DFT results

PBEsol predicts that Ti2FeIr2PdZnGa (I212121) has a volume of the conventional unit cell (Z = 4) of 435.6 Å³.

HSE06 gives Co2NbV (P4/mmm) a unit cell volume of 49.89 Å³, a number of atoms in the cell of 4 and a volume per atom of 12.47 Å³.